Calculated properties

Nb2O5Sn (Pc) was studied in r2SCAN+rVV10, where its formation energy equals -2.51 eV per atom.
Sb4Se7Si (P-3m1) was studied in vdW-DF3-opt2, where its formation energy equals -0.21 eV per atom.
FeLuO4Zn (R3m) was studied in r2SCAN+U, where its formation energy equals -2.48 eV per atom.
Within MACE-MPA-0 (machine-learned potential), HgPb2Se5Sn2 (Cm) is found to have a formation energy of -0.42 eV per atom.
F2N3Sc4 (C2/m) was studied in r2SCAN meta-GGA, where its formation energy equals -2.65 eV per atom.
chalcopyrite magnesium germanium diphosphide was studied in r2SCAN+rVV10, where its formation energy equals -0.39 eV per atom.
Within r2SCAN+U, a random alloy of GdTi0.375Ga0.625O3 (Pnma) is found to have a formation energy of -3.22 eV per atom.
Within SCAN, Sc2MoAl3 (R-3m) (remark: doubtful: it includes the strain energy of another functional's geometry) is found to have a formation energy of -0.45 eV per atom.
B2MoV (Cm) was studied in GAM (remark: doubtful: it includes the strain energy of another functional's geometry), where its formation energy equals -0.92 eV per atom.
Within BLYP, HfO6TiW (P1) (remark: doubtful: it includes the strain energy of another functional's geometry) is found to have a formation energy of -2.78 eV per atom.
Within r2SCAN meta-GGA, AsGe2S3Y6 (C2/m) is found to have a formation energy of -1.84 eV per atom.
BaLi2Sb2Sr (P-3m1) was studied in DFT (PBEsol), where its formation energy equals -0.97 eV per atom.
palladium monogermanide (P6_3/mmc) was studied in LAK (remark: doubtful: it includes the strain energy of another functional's geometry), where its formation energy equals -0.18 eV per atom.
F5KRh (Imma) was studied in r2SCAN meta-GGA, where its formation energy equals -2.18 eV per atom.
Sm3Fe5O12 (Ia-3d) was studied in r2SCAN+U, where its formation energy equals -2.56 eV per atom.
Ir5Ti6W (Cmmm) was studied in r2SCAN+SOC (remark: doubtful: it includes the strain energy of another functional's geometry), where its formation energy equals -0.82 eV per atom.
C4Sc3Ta2 (C2/m) was studied in r2SCAN meta-GGA, where its formation energy equals -0.70 eV per atom.
Within r2SCAN meta-GGA, Cd4HgS3Te2 (R3m) is found to have a formation energy of -0.56 eV per atom.
AgF6Ti (P4/m) was studied in r2SCAN+rVV10, where its formation energy equals -2.77 eV per atom.
O5Sc2Sr2 (P4/mmm) was studied in r2SCAN meta-GGA, where its formation energy equals -3.42 eV per atom.
Within r2SCAN meta-GGA, IrSSn (P2_1/c) is found to have a formation energy of -0.41 eV per atom.
Hf2CoSn3 (Cmmm) was studied in HSE06 hybrid DFT, where its formation energy equals 0.07 eV per atom.
RbScSeTe (P1) was studied in DFT (PBEsol), where its formation energy equals -1.41 eV per atom.
Within r2SCAN meta-GGA, Mg2Ni2In (Immm) is found to have a formation energy of -0.15 eV per atom.